Crystal	Functional	Result
Ca in 8 nm of Al1Ga18In17N36	HSE06 with charge correction, with the valence edge from PBE+U shifted to HSE06	level above the valence edge 0.5373 eV
Ca in 10 nm of Ga19In17N36	VASP (PBE+U)	level above the valence edge 0.4879 eV; barrier to electron capture 0.359 eV; log10 of the SRH lifetime -5.28 s; internal quantum efficiency at 1000 A/cm² 45.9 %
Ba–O center in Ga₁₇In₁₉N₃₆ (layer thickness 5 nm)	VASP (HSE06 on PBE+U geometries)	level above the valence edge 0.6745 eV; barrier to electron capture 0.0922 eV
Sr–O in 10 nm of Ga17In19N36	VASP (HSE06 on PBE+U geometries)	level above the valence edge 0.3920 eV; log10 of the internal quantum efficiency at 10 A/cm² -0.583 %
beryllium in Al₂₆Ga₁₀N₃₆	VASP (PBE+U)	level above the valence edge 0.9994 eV; log10 of the hole capture coefficient -5.01 cm³/s; luminescence energy 2.78 eV; radiative electron capture coefficient 0.178 10⁻¹³ cm³/s
Hg–As complex in Al₈Ga₂₈N₃₆	VASP (PBE+U)	level above the valence edge 1.457 eV; DLTS peak temperature 1340 K; luminescence energy 2.05 eV; radiative electron capture coefficient 0.280 10⁻¹³ cm³/s